DFT results

## trigonal SrMg$_2$N$_2$(0001)/hexagonal BaAgSb(0001) interface
r²SCAN+rVV10 results
ideal work of separation: 0.673 J m-2
shortest interatomic distance across the interface: 2.51 Å
dipole-induced potential shift at the interface: 0.879 eV

## Fm-3m YH2(111) on P63/m Nb3S4(10-10)
r²SCAN+rVV10 results
ideal work of separation: 1.66 J m-2
shortest interatomic distance across the interface: 1.99 Å
contact potential difference Φ(YH$_2$) − Φ(Nb$_3$S$_4$): -2.13 eV